Pd2Sr3 (R-3)
functional: r²SCAN
15 component of the elastic stiffness tensor in Voigt notation: -0.3 GPa

Ga2ZnSe4 (P-42m), point defect Se_i
functional: HSE06
trap level Et − Ev (2+/0): 0.61 eV
trap depth Ec − Et (2+/0): 1.56 eV

TaLa2LiS4O2 (P1)
functional: vdW-DF2
enthalpy of formation: -2.45 eV per atom

AuYO2 (R-3m)
functional: MACE-MPA-0 (machine-learned potential)
remark: without LO-TO splitting
highest optical phonon frequency at Γ: 620 cm^-1

PdInIrO6 (P-31c)
functional: r²SCAN
per-atom electron population of the occupied Ir(5d) states: 6.3
normalized first moment of the occupied Ir 5d projected density of states about EF: -4.62 eV
per-atom electron population of the occupied O(2p) states: 4.8
normalized first moment of the occupied O 2p projected density of states about EF: -4.32 eV

Y2LaCa (R-3m)
functional: r²SCAN
principal component of the electric field gradient at the calcium site: -1.96 ×10²¹ V/m²
asymmetry parameter of the electric field gradient at Ca: 0.00
magnitude of the Ca quadrupole coupling constant: 1.93 MHz
highest Ca NQR frequency: 0.415 MHz
principal component of the electric field gradient at the yttrium site: 1.90 ×10²¹ V/m²

Bi2Ba5O10 (Cc)
functional: r²SCAN
me* (2° from c*): 0.63 m_e
electron effective mass along the b axis: 0.80 m_e
electron effective mass me* at 2° from a: 0.82 m_e

film of BaMg2P2(10-11) on AgGaSe2(110), fit 2
functional: r2SCAN+rVV10 with HSE06 band edges
valence band lineup (BaMg2P2 measured from AgGaSe2): 0.310 eV
conduction band lineup (BaMg2P2 measured from AgGaSe2): 0.678 eV

Sn3Y5 (I4/mcm), (101)-oriented surface, 10.8 Å thick film
functional: LDA
remark: doubtful: it includes the strain energy of another functional's geometry
surface energy: 1.13 J/m^2

Al2Cu2Sc (I4/mmm)
functional: r²SCAN
small-sphere absorption in water over the 400–700 nm range: 22 μm²/μm³
small-sphere absorption in water over the 700–1350 nm range: 5.4 μm²/μm³

Sc2BaSb2 (I4/mmm)
functional: r2SCAN+rVV10
bare conduction-electron plasma energy Ep: 2.44 eV
lowest principal unscreened plasma frequency: 2.25 eV
lowest-energy plasmon: 12.60 eV
solar absorptance αs (opaque): 66 %
luminous transmittance T_lum for a 10 nm thin film: 42 %
spectral extent of optical hyperbolicity: 0.00 eV

α-quartz GeO2 (P3121)
functional: r²SCAN
remark: signs depend on the cell's orientation
electronic contribution to the electro-optic coefficient r11: -0.76 pm/V
electronic contribution to the electro-optic coefficient r41: 0.00 pm/V

BiTi5 (Cmmm)
functional: r²SCAN
compression modulus: 101 GPa

NbCo4Ru (F-43m)
functional: r²SCAN
11 component of the elastic stiffness tensor in Voigt notation: 352 GPa
12 component of the elastic stiffness tensor in Voigt notation: 170 GPa
44 component of the elastic stiffness tensor in Voigt notation: 104 GPa

SnHgSe (R3m)
functional: r2SCAN+rVV10
ab-plane hole mass: 0.99 m_e
hole effective mass along [001]: 0.52 m_e

MgAg6Al6 (P6/mmm)
functional: r²SCAN
λ_dip (reflectance): 700 nm
minimum reflectance of the dip: 68 %